Simulation summary

Calculations on Ba4BiPO in I4mm with HSE06 with spin–orbit coupling yield an a-axis electrical conductivity per relaxation time σ/τ of the undoped material at 600 K of 0.0049 ×10¹⁸ per Ω m s, an a-axis electrical conductivity per relaxation time σ/τ of the undoped material at 900 K of 0.081 ×10¹⁸ per Ω m s, an undoped electrical conductivity over relaxation time along the c axis at 600 K of 0.00075 ×10¹⁸ per Ω m s and an undoped electrical conductivity over relaxation time along the c axis at 900 K of 0.011 ×10¹⁸ per Ω m s. Calculations on MnGa4O8 in C2/m with r2SCAN yield a volumetric mass density of 5.44 g/cm³, an E_hull (compound itself excluded from the hull) of 8 meV/atom and a cohesive energy (E_coh) of 4.93 eV/atom. With r2SCAN+rVV10, we obtain for the (001) face of monoclinic C12H8Ca2O6 in P21/c, No. 14 (terminated by H2O (out of C2H2O) over CaC2H, C, 2 C (out of C2H2O) and CO2, from the bulk band edges) an E_vac − E_CBM of 3.0 eV. With r2SCAN, we obtain for cubic calcium platinum oxide Ca6PtO8 in Fm-3m, No. 225 (at 600 kelvin) a κph of 5.7 W/m·K, a lattice thermal conductivity κ_pure of isotopically pure material of 5.8 W/m·K, a lattice thermal conductivity including grain-boundary scattering (100 nm grains) of 4.0 W/m·K, a lattice thermal diffusivity of 2.1 mm²/s, an isochoric volumetric heat capacity of 2.79 MJ/(m³ K) and a Cv-weighted anharmonic phonon linewidth as % of frequency of 3.2. With r2SCAN+U, we obtain for ZrV(PO4)2 in C2/m a Curie-Weiss temperature θCW of -24 K. Calculations on monoclinic potassium iron aluminum hydride KFeAlH6 in C2/m, No. 12 with HSE06 yield a computed band gap of 4.0 eV. With r2SCAN, we obtain for cubic vanadium disulfide in Fd-3m, No. 227 an average volume per atom of 18 A^3/atom. With r2SCAN+rVV10, we obtain for monoclinic KNaSb2S4 in C2, No. 5 a formation enthalpy of -0.8 eV/atom. With PET-OMat-S (machine-learned potential), we obtain for gallium arsenide (+0.75% [110]/[001] shear strain) a lowest optical phonon frequency at Γ (imaginary shown as negative) of 250.6 cm^-1. Calculations on tetragonal intermetallic Pd5Zn4Al in P4/mmm, No. 123 with PBEsol yield a lowest optical phonon frequency at Γ (imaginary shown as negative) of 63.03 cm^-1. Calculations on orthorhombic cesium tetrachloromercurate in Pnma, No. 62 with r2SCAN+rVV10 yield a stiffness matrix element C11 of 37.8 GPa, a stiffness matrix element C12 of 9.4 GPa, a stiffness matrix element C13 of 7.7 GPa, a stiffness matrix element C22 of 22.5 GPa, a stiffness matrix element C23 of 9.3 GPa and a stiffness matrix element C33 of 14.9 GPa. Calculations on tetragonal iron thiogallate in I-42m, No. 121 with r2SCAN yield a shear modulus μ of 29.6 GPa, a Young's modulus E of 74.1 GPa, a Poisson's ratio of 0.25, a volumetric mass density of 3.65 g/cm³, an inverse volume compressibility of 49.6 GPa and an elastic anisotropy (universal index) of 1.3. With r2SCAN, we obtain for orthorhombic scandium tungsten silicide Sc2W3Si4 in Pnma, No. 62 a resistivity × MFP, worst axis of 79.6 ×10⁻¹⁶ Ω m². Calculations on orthorhombic intermetallic Rh2AuZn3 in Cmmm, No. 65 with r2SCAN yield a resistivity × MFP, worst axis of 22.5 ×10⁻¹⁶ Ω m². With r2SCAN, we obtain for LiMgIn2S4 in Imma a volumetric mass density of 4.15 g/cm³, a cohesive energy (E_coh) of 3.53 eV/atom and an electronic DOS g(EF) of 0.222 per eV per atom. Calculations on a Mg_{Al} center in tetragonal indium aluminum antimonide In2AlSb3 in I-4m2, No. 119 (optimal growth conditions for forming the defect) with r2SCAN+rVV10 with HSE06 band edges yield a formation energy with the Fermi level at midgap of 0.15 eV. Calculations on trigonal niobium molybdenum manganese phosphide NbMoMn3P5 in P3m1, No. 156 with r2SCAN+rVV10 yield a formation enthalpy of -0.7 eV/atom. With HSE06 with spin–orbit coupling, we obtain for holes in ZrOSe in P213 a highest power factor normalised by the relaxation time at 300 K of 6.3 ×10¹⁰ W/(m K² s), a highest power factor normalised by the relaxation time at 600 K of 16 ×10¹⁰ W/(m K² s) and a highest power factor normalised by the relaxation time at 900 K of 29 ×10¹⁰ W/(m K² s). Calculations on tetragonal intermetallic MnRhZn2 in I4/mmm, No. 139 with r2SCAN yield a resistivity × MFP, worst axis of 11.7 ×10⁻¹⁶ Ω m² and a spin polarization of the current of 27 %. Calculations on U2W in I4/mmm with r2SCAN yield an electronic density of states near the Fermi level (within about 0.2 eV) of 2.111 states/eV per atom and an avg. Fermi velocity vF of 2.352 10⁵ m/s. Calculations on the (110) face of zinc-blende mercury selenide in F-43m, No. 216 (terminated by HgSe over HgSe) with r2SCAN+rVV10 yield an out-of-plane displacement of outer mercury atoms (positive away from the slab centre) of -0.62 Å and an out-of-plane displacement of outer selenium atoms (positive away from the slab centre) of 0.22 Å. Calculations on monoclinic GaAl3N3As in Pm, No. 6 (under uniaxial strain of -0.8% in the [100] direction) with r2SCAN yield a lowest optical phonon frequency at Γ (imaginary shown as negative) of 92.26 cm^-1. With r2SCAN+rVV10, we obtain for monoclinic thallium zinc indium sulfide TlZnInS3 in P21/m, No. 11 a computed band gap of 1.8 eV. Calculations on monoclinic Cu2SiS3 in Cc with r2SCAN yield an average Cu vibrational frequency ωav of 120 cm^-1, an average Si vibrational frequency ωav of 356 cm^-1 and an average S vibrational frequency ωav of 284 cm^-1.